Calculated properties

| formula | space group | system | functional | result |
|---|---|---|---|---|
| Ba2CaPt7Al2 | R-3m | - | r2SCAN | Fermi-level DOS projected onto Ba 5d orbitals (per eV per Ba atom) 0.28; Fermi-level DOS projected onto Ca 3d orbitals (per eV per Ca atom) 0.12; Fermi-level DOS projected onto Pt 5d orbitals (per eV per Pt atom) 0.24; Fermi-level DOS projected onto Al 3p orbitals (per eV per Al atom) 0.30 |
| Pt3Cu4 | R3 | - | r2SCAN | lightness (L*) 83; CIELAB a* 1; CIE 1976 b* coordinate 3; metric chroma C*_ab 3 |
| Sc5NbN4 | C2/m | - | r2SCAN | density 4.54 g/cm3; energy relative to competing phases 176 meV atom⁻¹; cohesive energy of the solid 6.16 eV/atom; electronic density of states at the Fermi level N(E_F) 0.28 per eV per atom |
| pseudobrookite Sc2TiO5 | - | (001) slab, 5.0 Å thin film | PBEsol | surface electron affinity (EA) 1.8 eV |